DFT results

cubic AgNiAu<sub>2</sub> in #216 | r²SCAN | cell volume: 253.0 Å³ | number of formula units Z: 4
wurtzite AlAs | r2SCAN+D3(BJ) | volume of the conventional unit cell: 90.59 Å³ | number of formula units Z: 2